First-principles data

Formula  Symmetry  Theory  Unit cell volume [Å³]  Number of formula units Z  Volume per atom [Å³]
As3 In1 Sr3  Pnma, no. 62  r²SCAN+rVV10  818.4  4  29.23